Formula; Space group; Theory; Result
LiSrTa2O6F; Imma; r²SCAN shifted to the HSE06 gap; "onset of direct absorption at 1 per μm 5.66 eV; calculated onset above band gap 0.38 eV; onset of direct absorption at 10 per μm 5.84 eV; direct absorption at 589 nm 0.00 per μm; efficiency of an ideal solar cell 0.5 μm thick by direct absorption 0.0 %"
PdRu4Sc5; No. 123; r2SCAN; volume 16.6 Å³/atom